First-principles data

PBEsol run on RbMgNdHg [F-43m] (remark: not the ground state) finished: unit cell volume = 522.8 Å³, number of formula units Z = 4
r2SCAN run on vacancy-ordered double perovskite Cs2PdBr6 [Fm-3m] finished: unit cell volume = 1250 Å³, number of formula units Z = 4
r²SCAN+rVV10 run on C6H4F2O [P212121] finished: unit cell volume (52 atoms) = 506.0 Å³
r²SCAN+rVV10 run on LaCuMgSeS2 [Cmcm] finished: unit cell volume (Z = 4) = 484.1 Å³
HSE06 run on Au3SnBi2 [Fmmm] finished: unit cell volume = 596.1 Å³, number of formula units Z = 4
LDA run on MgIn2SeSTe2 [P1] finished: unit cell volume (7 atoms) = 208.1 Å³, volume per atom = 29.73 Å³
r²SCAN+D3(BJ) run on hexagonal GaS finished: unit cell volume (Z = 4) = 171.6 Å³
r2SCAN run on Mg2HfZrN4 [R-3m] finished: unit cell volume (hexagonal axes, 24 atoms) = 272.2 Å³
LDA run on Janus SnSSe [P3m1] finished: unit cell volume (Z = 1) = 69.17 Å³, volume per atom = 23.06 Å³
PBEsol run on K2PbBi2 [Ibam] finished: unit cell volume = 849.4 Å³, number of formula units Z = 4, volume per atom = 42.47 Å³
r²SCAN+U run on MgNiO2 [R-3m] finished: unit cell volume (hexagonal axes) = 110.5 Å³, number of atoms in the cell = 12
r2SCAN run on YFeAl [Pnma] finished: unit cell volume = 235.2 Å³, number of formula units Z = 4
r2SCAN run on cubic perovskite CaMoO3 [Pm-3m] finished: unit cell volume (5 atoms) = 60.75 Å³
PET-OMAD-S (machine-learned potential) run on Pd10CdIn [C2/m] finished: unit cell volume (Z = 2) = 364.4 Å³
r²SCAN+rVV10 run on Cd3Bi2S2Cl8 [C2/m] finished: unit cell volume = 777.5 Å³, number of atoms in the cell = 30, volume per atom = 25.92 Å³
r²SCAN+D3(BJ) run on TiMo3S5Te3 [P3m1] finished: unit cell volume (12 atoms) = 248.1 Å³